First-principles data

[rVV10] Hg2Br3I (Cm), P = 0.5 GPa (remark: without LO-TO splitting): highest-frequency Γ mode without LO–TO splitting = 204 1/cm
[r2SCAN+rVV10 with HSE06 band edges] ScAsS3 (Pnma), Mg on Sc's site, in the growth that favours it most: formation energy (charge +1, Fermi level at VBM) = 0.66 eV, formation energy (charge -1, Fermi level at VBM) = 1.52 eV
[r²SCAN] La2Al3Ge4 (Cmce): shear modulus G = 40.5 GPa, modulus of elasticity in tension = 103 GPa, Poisson ratio = 0.27, ρ = 5.75 g/cc, bulk modulus = 72.5 GPa
[PBEsol] Ga3Al2P3Sb2 (R3m), substitutional Se impurity at the Sb site (Se_Sb) (next to 4 Ga), 1/8 substitution: density of electronic states g(E) within roughly 0.4 eV on either side of the Fermi level = 0.164 states/eV per atom
[r2SCAN+rVV10 with HSE06 band edges] Cu2Al2Te3Se (C2), substitutional Si impurity at the Al site (Si_Al): unpaired electron count at charge +1 = 0.00, unpaired electron count at charge 0 = 1, unpaired electron count at charge -1 = 0.00
[r2SCAN+rVV10] SrBiS2F (P4/nmm), (112) facet, top layer SrS, then Bi: mean in-plane tensile surface stress = 0.3 N/m
[PBEsol] Mg4IrRhSn2 (P-6m2): frequency of the lowest Γ-point optical mode (negative values denote imaginary frequencies) = 66.40 1/cm
[HSE06] Cs4PuF10 (I4/m): theoretical single-spin-channel band gap = 5.64 eV
[AM05] CsRbBa2P2 (P-4m2): electron effective mass m* = 0.28 mₑ
[r²SCAN] YZn2 (Fd-3m): magnetization M = 0.00 μB/atom
[r²SCAN] ullmannite-type PdSbS (P213): elastic constant C11 = 156 GPa, elastic constant C12 = 64.1 GPa, elastic constant C44 = 31.3 GPa
[HSE06] Cu2CdSiTe2S2 (Fmm2), N on S's site: E(0/-1) - E_VBM = 0.05 eV, E_CBM - E(0/-1) = 1.12 eV
[r2SCAN+U and HSE06] InWO4 (P21/c): high-frequency dielectric constant = 6.83, ionic permittivity = 31.3, n = 2.61, linear birefringence = 0.439, reflectivity below the band gap = 0.199, electronic dipole polarizability = 11.5 Å³ per formula unit
[revTPSS] CrSi (P213): μ_spin(Cr) = 0.54 Bohr magnetons
[r²SCAN] Hf3Ti5Zn2 (Amm2) (remark: doubtful: it relaxed to a cell whose proportions differ from the given one's by over 8%): theoretical band gap E_g = 0.00 eV
[HSE06+D3] NbOBrI2 (C2/m), at 2 GPa: volume = 27.2 A^3/atom
[r2SCAN+rVV10] Y2GaTe (P63/mmc): bulk modulus K = 61 GPa
[r2SCAN+rVV10] amorphous Zn74Hf15Sn11 oxide (remark: a learned potential made the glass; this method failed its lab check; its conductivities tend to be low): κ_AF at 600 K = 0.909 W/(m K)
[r2SCAN shifted to the HSE06 gap] Ca8N4Se (F-43m): α at 589 nm (direct transitions only) = 33 per μm, η_max of an ideal 0.5 μm thick solar cell (direct transitions only) = 32.6 %
[r²SCAN] Ti2ON2 (P1): bulk modulus K = 231 GPa
[AM05] Sc2RuIn (P4/mmm), at 1.5 GPa (remark: without LO-TO splitting): highest-frequency Γ mode without LO–TO splitting = 302 1/cm
[r²SCAN] gallosilicate bromide sodalite (Na4Ga3Si3O12Br), calculated at 600 K: frequency ω at which the normalized cumulative κ_L reaches 50% = 34 1/cm, frequency ω at which the normalized cumulative κ_L reaches 90% = 89 1/cm
[r²SCAN] Fe2AlSn (P6mm): volume = 16.5 A^3/atom
[HSE06] monoclinic ZrO2 (P21/c), Cl–H complex (Cl_O–H_i): net magnetic moment of the defect with charge +4 = 0 Bohr magnetons, net magnetic moment of the defect with charge +2 = 0 Bohr magnetons, net magnetic moment of the defect with charge 0 = 0 Bohr magnetons, net magnetic moment of the defect with charge -1 = 1 Bohr magnetons
[r²SCAN] MgNb4Ru5 (P4/mmm): number of electrons in occupied 4d states per Nb atom = 4.0, occupied Nb 4d band center relative to the Fermi level = -3.55 eV, number of electrons in occupied 4d states per Ru atom = 7.4, occupied Ru 4d band center relative to the Fermi level = -3.26 eV
[r2SCAN+rVV10] C13H14F3NO3 (P21): conduction-band density-of-states effective mass = 8.5 mₑ, N_C (300 K) = 6.3e+20 per cm³, energy distance from the lowest conduction band to the next = 0.06 eV, valence-band hole effective mass = 7.9 mₑ, hole DOS effective mass = 6.2 mₑ, N_V (300 K) = 3.9e+20 per cm³
[HSE06] CaY4Pt5 (P4/mmm), (101) facet, 13.5 Å thick film: density of electronic states g(E) within roughly 0.2 eV on either side of the Fermi level = 0.482 states/eV per atom
[PBEsol] rock salt BaO, uniaxially strained by +1.6% along [001]: frequency of the lowest Γ-point optical mode (negative values denote imaginary frequencies) = -53.20 1/cm
[PBE] RbBO2 (R-3c): formation enthalpy = -2.27 eV per atom; vs experiment: formation enthalpy -971 kJ/mol (298 K)
[r²SCAN] a-AgGaSiS (atomic ratio Ag:Ga:Si:S = 20:5:25:50) (remark: a learned potential made the glass): ε(0) = 10.7
[r²SCAN] YbCo4P12 (Im-3): minimum cobalt–phosphorus bond distance d_min = 2.24 angstrom, minimum ytterbium–phosphorus bond distance d_min = 2.96 angstrom
[r²SCAN] BiMnS2Cl (Pnma): elastic constant C11 = 68.6 GPa, elastic constant C12 = 30.4 GPa, elastic constant C13 = 24.5 GPa, elastic constant C22 = 92.8 GPa, elastic constant C23 = 26.0 GPa, elastic constant C33 = 57.3 GPa